Simulation summary

Task: estimate the r²SCAN result for SrPd$_{4}$Ag$_{8}$ (I4/mmm).
Answer: interband ε$_{2}$ at 0.5 eV 58, interband ε$_{2}$ at 0.75 eV 52, interband ε$_{2}$ at 1 eV 35, interband ε$_{2}$ at 1.25 eV 19, interband ε$_{2}$ at 1.5 eV 12 and interband ε$_{2}$ at 2 eV 11

Task: estimate the r²SCAN result for YNi$_{2}$Ga$_{2}$ (I4/mmm).
Answer: interband ε$_{2}$ at 3 eV 10 and interband ε$_{2}$ at 5 eV 6.7